1. chalconatronite (Na<sub>2</sub>Cu(CO<sub>3</sub>)<sub>2</sub>·3H<sub>2</sub>O): r²SCAN+U+rVV10 ⟨μ<sub>spin</sub>(Cu)⟩ including induced moments 1 μ_B
2. VRh4Pt3 (I4/mmm): r2SCAN 3d-projected electron count per V site in the occupied bands 3.7, vanadium 3d band centre (filled states only, Fermi level at zero) -2.58 eV, 4d-projected electron count per Rh site in the occupied bands 8.2, rhodium 4d band centre (filled states only, Fermi level at zero) -2.97 eV, 5d-projected electron count per Pt site in the occupied bands 8.8, platinum 5d band centre (filled states only, Fermi level at zero) -3.94 eV
3. stannite Cu<sub>2</sub>CdSiTe<sub>4</sub>: DD-RSH-CAM with spin-orbit coupling theoretical E<sub>gap</sub> 1.26 eV
4. Sc<sub>2</sub>Zr<sub>4</sub>Ga<sub>3</sub>N<sub>3</sub> (C2/c): r2SCAN scandium 3d density of states at the Fermi energy per eV per scandium atom 0.33, zirconium 4d density of states at the Fermi energy per eV per zirconium atom 0.41, gallium 4s density of states at the Fermi energy per eV per gallium atom 0.019, gallium 4p density of states at the Fermi energy per eV per gallium atom 0.14, nitrogen 2p density of states at the Fermi energy per eV per nitrogen atom 0.027
5. Na2H4ScO4Cl (P4/nmm), on the lattice of Na2H4AlO4Cl: G0W0+BSE electron–hole binding energy of the lowest direct excitonic state 1.593 eV, optical gap (lowest bright exciton) 6.215 eV, RI at 589 nm (incl. excitons) 1.664
6. K<sub>2</sub>VCl<sub>6</sub> (Pnnm): r²SCAN+U+rVV10 shortest V–Cl bond length 2.30 angstrom, shortest K–Cl bond length 3.25 angstrom
7. CdIn<sub>4</sub>P<sub>4</sub>Se (R3m): HSE06 + spin-orbit coupling S (undoped, τ ∝ 1/DOS, 900 K) -683 uV/K
8. Fe15Ge8O36 (P-1): r²SCAN+U E<sub>form</sub> -1.75 eV atom⁻¹